Within GW (G₀W₀@PBEsol), KLiSe in P4/nmm (with the lattice vectors of KLiTe) is found to have a calculated direct gap E_g,dir of 3.289 eV.